First-principles data

formula, symmetry, system, method, result
SnGe5Si2, Cmm2, under biaxial strain of +4.5% in the (001) plane, PET-OMat-S (machine-learned potential), lowest Γ-point phonon frequency excluding acoustic modes (imaginary reported as negative) 69.20 cm-1
magnesium mercury sulfide (Mg2HgS3), Fdd2, -, r2SCAN, effective LO phonon energy ħω_LO 32 meV
Rh-Pd-Zn compound Rh2PdZn3, Cmmm, -, r2SCAN, shear modulus G 75.5 GPa; Young's modulus of elasticity 199 GPa; ν 0.32; mass density 10.4 g/cm^3; bulk modulus B 184 GPa; universal anisotropy index A^U 0.77
NaMo2O13P3, P21/c, -, r²SCAN+U, ΔE_hull 0.0 meV per atom; mass density 3.43 g/cm^3